Computed values

- Mg2PdIn2 in I41/amd: DFT-r2SCAN energy above hull 59 meV/atom, cohesive energy 2.80 eV/atom, states at Fermi level 0.38 per eV per atom, unenhanced Sommerfeld coefficient 4.50 mJ/(mol K²), density 5.88 g/cm³
- ZrNiP₂ (zirconium nickel phosphide) in P4/nmm, no. 129: DFT-r2SCAN energy above hull 25 meV/atom, cohesive energy 5.31 eV/atom, states at Fermi level 0.25 per eV per atom, unenhanced Sommerfeld coefficient 2.40 mJ/(mol K²), density 6.08 g/cm³